Computed values

tetragonal Ra2HfSe2S2 (space group I4/mmm) was studied in r²SCAN+rVV10 shifted to the HSE06 gap, where its refractive index at 589 nm (across c) equals 2.81 and its refractive index at 589 nm (along c) equals 2.80. the tetragonal Ba3TiS5(001)/tetragonal silver aluminum selenide (101) heterojunction was studied in r²SCAN+rVV10 with HSE06 band edges, where its valence offset (film less substrate) equals 0.51 eV and its conduction offset (film less substrate) equals 0.40 eV. Within DFT-r2SCAN, Ti2ZnIn (space group P4/mmm) (remark: metallic, and in good metals electrons carry most of the heat) is found to have an electronic thermal conductivity by Wiedemann Franz at 300 K of 16 W/(m K), a bulk over shear modulus of 1.59, a longitudinal sound speed of 5.44 km/s, a transverse sound speed of 3.19 km/s, a mean sound speed of 3.53 km/s, a Debye temperature of 406 K and a minimum lattice thermal conductivity of 0.98 W/(m K). Lu2MgWO6 (space group P1) was studied in r²SCAN+U shifted to the HSE06 gap, where its calculated onset above band gap equals 0.07 eV, its onset of direct absorption at 10 per μm equals 4.29 eV, its direct absorption at 589 nm equals 0.31 per μm and its efficiency of an ideal solar cell 0.5 μm thick by direct absorption equals 9.9 %. Electrons in LaMg3Sb3 (space group R-3) was studied in HSE06 + SOC, where its Seebeck coefficient at 600 K (doping 1e+18 per cm³) equals -675 μV/K, its Seebeck coefficient at 600 K (doping 1e+19 per cm³) equals -477 μV/K, its Seebeck coefficient at 600 K (doping 1e+20 per cm³) equals -280 μV/K and its Seebeck coefficient at 600 K (doping 1e+21 per cm³) equals -88 μV/K. Within DFT-r2SCAN, cubic Mn2Rh6B (space group Fm-3m) is found to have a wavelength (dip in reflectance) of 440 nm and a reflectance (dip in reflectance) of 58 %. Within DFT-r2SCAN, BaSrNi2Ru2Ge4 (space group C222) (on the lattice of BaCaNi2Ru2Ge4) is found to have a lowest optical phonon at the zone centre (negative if imaginary) of 97.81 cm⁻¹. Within DFT-r2SCAN, rhombohedral Ba4CoI2O12 (space group R-3m) is found to have a largest spin moment within a sphere of 2.56 μB.